Calculated properties

r²SCAN predicts that SrMgSbF (space group P4/nmm) (calculated at 600 K) has a lattice thermal conductivity within one 100 nm grain (a) of 1.6 W/(m K), a lattice thermal conductivity within one 100 nm grain (b) of 1.6 W/(m K) and a lattice thermal conductivity within one 100 nm grain (c) of 0.81 W/(m K).
r²SCAN gives InGa2N3 (space group Cc) (calculated at 600 K) a lattice thermal conductivity within one 100 nm grain (a) of 14 W/(m K), a lattice thermal conductivity within one 100 nm grain (b) of 12 W/(m K) and a lattice thermal conductivity within one 100 nm grain (c) of 15 W/(m K).
r²SCAN gives KNd2NbO6 (space group C2/m) (calculated at 300 K) a lattice thermal conductivity within one 100 nm grain (a) of 2.9 W/(m K), a lattice thermal conductivity within one 100 nm grain (b) of 3.5 W/(m K) and a lattice thermal conductivity within one 100 nm grain (c) of 2.4 W/(m K).
r²SCAN predicts that ZnMnScS4 (space group Imma) (calculated at 300 K) (remark: metallic, and in good metals electrons carry most of the heat; the lattice part leaves out scattering by electrons, so may be too high) has a lattice thermal conductivity within one 100 nm grain (a) of 3.4 W/(m K), a lattice thermal conductivity within one 100 nm grain (b) of 3.0 W/(m K) and a lattice thermal conductivity within one 100 nm grain (c) of 2.9 W/(m K).
r²SCAN predicts that scheelite-type lanthanum orthoarsenate (calculated at 600 K) has a lattice thermal conductivity within one 100 nm grain (a) of 3.0 W/(m K), a lattice thermal conductivity within one 100 nm grain (b) of 3.0 W/(m K) and a lattice thermal conductivity within one 100 nm grain (c) of 2.3 W/(m K).
r²SCAN predicts that YTiSbO6 (space group P-31c) (calculated at 600 K) has a lattice thermal conductivity within one 100 nm grain (a) of 3.4 W/(m K), a lattice thermal conductivity within one 100 nm grain (b) of 3.4 W/(m K) and a lattice thermal conductivity within one 100 nm grain (c) of 2.8 W/(m K).
r2SCAN+rVV10 gives BaSr2As4 (space group Fdd2) (calculated at 300 K) a lattice thermal conductivity within one 100 nm grain (a) of 1.0 W/(m K), a lattice thermal conductivity within one 100 nm grain (b) of 1.0 W/(m K) and a lattice thermal conductivity within one 100 nm grain (c) of 0.94 W/(m K).
r2SCAN+U predicts that Sr2FePtO6 (space group P21/c) (calculated at 300 K) has a lattice thermal conductivity within one 100 nm grain (a) of 2.2 W/(m K), a lattice thermal conductivity within one 100 nm grain (b) of 2.4 W/(m K) and a lattice thermal conductivity within one 100 nm grain (c) of 2.0 W/(m K).
r2SCAN+U predicts that BaCr2O4 (space group Pmmn) (calculated at 600 K) has a lattice thermal conductivity within one 100 nm grain (a) of 8.0 W/(m K), a lattice thermal conductivity within one 100 nm grain (b) of 2.5 W/(m K) and a lattice thermal conductivity within one 100 nm grain (c) of 8.3 W/(m K).
r²SCAN gives RbGaH2 (space group Pnma) (at 300 K) a lattice thermal conductivity within one 100 nm grain (a) of 0.65 W/(m K), a lattice thermal conductivity within one 100 nm grain (b) of 2.4 W/(m K) and a lattice thermal conductivity within one 100 nm grain (c) of 0.88 W/(m K).